| Formula | Space group | System | Theory | Result |
|---|---|---|---|---|
| BiSb$_{5}$Se$_{3}$Te$_{6}$ | Cm | atomically thin sheet, thickness of 2 layers | PBE+D3(BJ) | energy of cleavage 0.43 J m⁻² |
| TiNb | P21/m | - | r2SCAN | volume 17.6 Å3/atom |
| KLiZnO2 | P3m1 | - | r2SCAN | maximum eigenvalue of the hole effective-mass tensor 11.24 m0; vertical energy spacing from the valence band edge to the next band below 0.00 eV; smallest vertical gap to the next band up among states near the conduction band edge 3.22 eV; minimum VB1–VB2 splitting over states near the VBM 0.00 eV; splitting between the spin-up and spin-down conduction band minima 0.00 eV; abs(E$_{v}$↑ − E$_{v}$↓) 0.00 eV |
| Sc$_{2}$RuIn | P4/mmm | - | r2SCAN+rVV10 | net magnetic moment μ 0.00 μB/atom |